{"compound": "Rb6Au2I3Cl", "space_group": "C2/m", "method": "r2SCAN+rVV10", "field gradient Vzz (Cl) [×10²¹ V/m²]": -0.44, "field gradient's asymmetry (Cl)": 0.12, "quadrupole coupling size (Cl) [MHz]": 0.875, "highest NQR line (Cl) [MHz]": 0.438}